{"compound": "RbW2O6", "space_group": "R3m", "method": "r2SCAN+DMFT at 600 K, paramagnetic, with an assumed rate for phonons", "ρ_DMFT(600 K) [uOhm cm]": 649, "S (DMFT, 600 K) [uV/K]": -89.4}